Computed values

formula & space group & functional & C44 [GPa] & C55 [GPa] & C66 [GPa] & C14 [GPa] & C15 [GPa] & C16 [GPa] \\
\hline
CuAl3Se5 & No. 1 & r²SCAN & 23.7 & 36.3 & 39.7 & -3.1 & 0.6 & 0.4 \\